## C7 Cr3 Mo3 N5 W6 in P1, No. 1, +1% biaxial strain in the (001) plane
MACE-MPA-0 (machine-learned potential) results
energy relative to the unstrained cell: 3.761 meV/atom
mean in-plane stress, positive in tension: 6.028 GPa

## Hf2 N7 Sc6 in P3m1, No. 156
r2SCAN results
remark: the magnetic order is undecided
magnetic moment: 0.0 μB/atom

## Fe2 S2 Tl1(041) surface in Cmcm, No. 63, outermost layer S, subsurface 2 Fe, from the bulk band edges
HSE06 results
surface electron affinity: 3.4 eV

## FeSi-type PtAl, +1.2% uniaxial strain along [111]
HSE06 results
remark: without LO-TO splitting
highest zone-center phonon: 346 cm-1

## Pb1 Pd1 Ti1 in F-43m, No. 216
HSE06 results
calculated smallest direct gap: 1.495 eV

## BaLaGaO4 in P212121, at 300 K
r2SCAN results
cubic forces at classical thermal displacements percent of harmonic: 17
four phonon percent of heat carrying phonons scattering: 8
tunnelling percent of conductivity: 21

## Ac2Rh in R-3m
r²SCAN+rVV10 results
permittivity at 633 nm (ε1): -0.67
permittivity at 633 nm (ε2): 18

## In1 Sc1 Te2 in R-3m, No. 166
r²SCAN+rVV10 results
states at Fermi level with spin-orbit coupling: 0.14 per eV per atom